First-principles data

formula & space group & theory & result \\
\hline
Co$_3$U$_2$Si & P6$_3$/mmc, hexagonal & DFT (LDA) & net moment per formula unit 0.00 μB \\
SrHg3Ti4O12 & Im-3 & DFT (r2SCAN) & total spin moment 0.00 μB/formula unit \\
Be$_2$SiC$_2$ & P4$_2$/nmc, tetragonal & DFT (r2SCAN) & total spin moment 0.00 μB per formula unit \\
Rb2K3IrO6 & C2/m & DFT (r2SCAN) & total magnetic moment 0.00 μB per formula unit \\